DFT results

Formula	Space group	System	Functional	Result
CaGeHg	No. 186	-	r2SCAN meta-GGA	DOS at the Fermi level 0.036 per eV per atom
YAu3Al	P21/m	-	r2SCAN meta-GGA	Y 4d PDOS at EF (states/eV/Y atom) 0.60; Au 5d PDOS at EF (states/eV/Au atom) 0.062; Al 3p PDOS at EF (states/eV/Al atom) 0.39
GeORb2SeTe	No. 12	-	r2SCAN+rVV10	EFG Vzz (Ge) 8.46 ×10²¹ V/m²; asymmetry parameter η of the Ge EFG tensor 0.17; magnitude of CQ(Ge) 40.1 MHz; frequency of the uppermost Ge NQR line 6.66 MHz; EFG Vzz (O) -9.72 ×10²¹ V/m²; asymmetry parameter η of the O EFG tensor 0.81
MoFeBe	Imma	-	r2SCAN meta-GGA	bulk modulus K 198 GPa
Al8O14Si	No. 26	-	r2SCAN meta-GGA	m*_DOS (electrons) 0.65 mₑ; effective density of states in the conduction band at 300 K 1.3e+19 per cm³; energy separation between the two lowest conduction bands 0.00 eV; hole effective mass 11 mₑ; valence-band density-of-states effective mass 11 mₑ; NV (300 K) 8.9e+20 per cm³
P3Tc	No. 62	conduction electrons	HSE06+SOC	thermoelectric power (TEP) at 900 K with doping of 1e+18 per cubic centimetre -374 uV/K; thermoelectric power (TEP) at 900 K with doping of 1e+19 per cubic centimetre -525 uV/K; thermoelectric power (TEP) at 900 K with doping of 1e+20 per cubic centimetre -343 uV/K; thermoelectric power (TEP) at 900 K with doping of 1e+21 per cubic centimetre -181 uV/K
Mg5PtRh2	No. 55	-	r2SCAN meta-GGA	EFG Vzz (Rh) 1.02 ×10²¹ V/m²
ErMg(100)/trigonal La2O3(01-11)	-	-	r2SCAN+rVV10	shortest film–substrate distance 2.11 Å; interfacial dipole energy 1.62 eV